DFT results

Cd2SPo (space group I-42d, no. 122) / r²SCAN+rVV10 / unit cell volume (Z = 4): 492.5 Å³ / volume per atom: 30.78 Å³
NbW2Mo (space group P2/m, no. 10) / DFT (PBE) / unit cell volume: 65.85 Å³ / number of atoms in the cell: 4 / volume per atom: 16.46 Å³